Simulation summary

Task: estimate the MACE-MPA-0 (machine-learned potential) result for LaSnSbO6 (P312).
Answer: conventional cell volume 131.5 Å³, number of formula units Z 1 and volume per atom 14.61 Å³

Task: estimate the r2SCAN+U result for the niobium vanadium oxide NbV3O8 (Cm).
Answer: cell volume V (Z = 2) 292.3 Å³ and volume per atom 12.18 Å³

Q: What does DFT-PBEsol give for VRhIn intermetallic (P4/nmm)?
A: The unit cell volume (Z = 2) is 96.69 Å³.

Task: estimate the DFT-r2SCAN result for BaPtO3 (Cmcm).
Answer: cell volume V 274.5 Å³ and number of formula units Z 4

Task: estimate the DFT-r2SCAN result for the cobalt aluminum silicide Co5Al4Si (P4/mmm).
Answer: cell volume V 111.3 Å³ and number of formula units Z 1

Q: What does DFT-r2SCAN give for the manganese gallium silicide MnGa2Si3 (C2/m)?
A: The cell volume (144 atoms) is 2513 Å³.

Task: estimate the DFT-PBE result for Cd3Hg3SSe5 (P3m1).
Answer: unit cell volume 355.2 Å³ and number of atoms in the cell 12

Task: estimate the DFT-PBEsol result for Hf4AuGa intermetallic (I422).
Answer: unit cell volume (Z = 2) 235.0 Å³ and volume per atom 19.58 Å³

Q: What does DFT-r2SCAN give for SrZrO3 (C2/m)?
A: The unit cell volume is 306.8 Å³ and the number of atoms in the cell is 20.

Task: estimate the DFT-r2SCAN result for the sodium barium osmium oxide NaBa2OsO6 (Fm-3m).
Answer: unit cell volume 567.2 Å³ and number of formula units Z 4

Task: estimate the DFT-PBE result for LaNi3In6 (Pmmn).
Answer: volume of the unit cell (20 atoms) 411.8 Å³ and volume per atom 20.59 Å³

Task: estimate the MACE-MPA-0 (machine-learned potential) result for YPb3 (Pm-3m).
Answer: cell volume V 116.5 Å³ and number of formula units Z 1

Q: What does PBE+U give for the cesium sodium nickel oxide CsNaNiO2 (C2/m)?
A: The volume of the unit cell (20 atoms) is 370.6 Å³.

Q: What does DFT-PBEsol give for the scandium indium nitride ScInN2 (Pm)?
A: The conventional cell volume is 141.9 Å³ and the number of atoms in the cell is 12.

Task: estimate the DFT-r2SCAN result for cubic BaFeO3.
Answer: unit-cell volume (Z = 1) 61.15 Å³ and volume per atom 12.23 Å³

Q: What does DFT-r2SCAN give for the bismuth scandium sulfide BiSc6S3 (P2_1/m)?
A: The unit cell volume is 416.4 Å³, the number of formula units Z is 2 and the volume per atom is 20.82 Å³.